{"formula": "Ga3IrTa2", "sg": "P6_3/mmc, no. 194", "xc": "r2SCAN meta-GGA", "density of states at the Fermi level with spin-orbit coupling [per eV per atom]": 0.42}
{"formula": "TlScZnSSe3", "sg": "P1, no. 1", "xc": "DFT (PBEsol)", "formation enthalpy [eV per atom]": -0.7}
{"formula": "SnCdCl6", "sg": "P312, no. 149", "xc": "WC", "calculated smallest direct gap [eV]": 1.525}
{"formula": "Ta3NdO9", "sg": "P2_1/m, no. 11", "xc": "r2SCAN meta-GGA", "shear modulus [GPa]": 93.1, "modulus of elasticity [GPa]": 230, "transverse contraction ratio": 0.24, "mass per unit volume [g/cc]": 8.25, "bulk modulus [GPa]": 146, "universal anisotropy index (5G_V/GR + KV/KR − 6)": 0.64}
{"formula": "Sn2GaBa2", "sg": "Amm2, no. 38", "xc": "r2SCAN meta-GGA", "minimum Ga–Sn interatomic distance [Å]": 2.66, "minimum Ba–Ga interatomic distance [Å]": 3.54, "minimum Ba–Sn interatomic distance [Å]": 3.63}
{"formula": "NiBiTe", "sg": "Pmn2_1, no. 31", "xc": "r2SCAN meta-GGA", "Bi 6s contribution to N(EF) in states per eV per Bi atom": 0.069, "Bi 6p contribution to N(EF) in states per eV per Bi atom": 0.37, "Ni 3d contribution to N(EF) in states per eV per Ni atom": 0.75, "Te 5s contribution to N(EF) in states per eV per Te atom": 0.048, "Te 5p contribution to N(EF) in states per eV per Te atom": 0.51}
{"formula": "Y2CoAl4Si2", "sg": "I4/mmm", "xc": "r2SCAN meta-GGA", "shear modulus [GPa]": 76.4, "modulus of elasticity [GPa]": 183, "transverse contraction ratio": 0.20, "mass per unit volume [g/cc]": 4.13, "bulk modulus [GPa]": 102, "universal anisotropy index (5G_V/GR + KV/KR − 6)": 0.07}
{"formula": "DyCaTe2", "sg": "P4/mmm, no. 123", "xc": "r2SCAN meta-GGA", "remark": "4f moments left out", "magnetic moment per atom [Bohr magnetons per atom]": 0.0}